formula  space group  method  result
MgYCuP2  P3m1, no. 156  PET-OMAD-S (machine-learned potential)  unit cell volume 91.80 Å³; number of atoms in the cell 5
YMgAgAl  F-43m, no. 216  r²SCAN  cell volume 336.2 Å³; number of atoms in the cell 16; volume per atom 21.01 Å³
SrO (strontium monoxide)  P63/mmc, no. 194  GGA-PBEsol  unit cell volume (Z = 2) 66.59 Å³
Ti3NbPd2  P4/mmm, no. 123  HSEsol  unit-cell volume 94.05 Å³; number of atoms in the cell 6; volume per atom 15.67 Å³
anti-Th3P4-type La4Sb3  -  r²SCAN+rVV10  cell volume 905.5 Å³; number of formula units Z 4
LaCu3Rh4O12  Im-3, no. 204  r²SCAN+U  volume of the unit cell 419.6 Å³; number of atoms in the cell 40
LaPd4Si  Cmmm  GGA-PBEsol  cell volume V (12 atoms) 208.2 Å³
Ta4GaSi  P4/nbm  r²SCAN  unit cell volume (Z = 2) 196.7 Å³
rutile magnesium difluoride  -  SevenNet-0 (machine-learned potential)  volume of the unit cell 67.73 Å³; number of formula units Z 2
BaSb3  P21/c, no. 14  GGA-PBEsol  unit cell volume 555.8 Å³; number of atoms in the cell 16; volume per atom 34.74 Å³
RuWO5  Amm2, no. 38  HSE  cell volume V 177.7 Å³; number of formula units Z 2
UGeSe  I4/mmm, no. 139  LDA  cell volume 238.9 Å³; number of atoms in the cell 12
Mo4STe7  Pm, no. 6  LDA  unit-cell volume 286.8 Å³; number of formula units Z 1
σ-Ta2Al  P42/mnm  GGA-PBEsol  conventional cell volume 501.4 Å³; number of formula units Z 10; volume per atom 16.71 Å³
huntite-type dysprosium aluminoborate  -  r²SCAN  unit-cell volume (hexagonal axes) 538.8 Å³; number of formula units Z 3; volume per atom 8.980 Å³
Mg4SnSb  P4/mmm, no. 123  HSE  unit cell volume (Z = 1) 157.5 Å³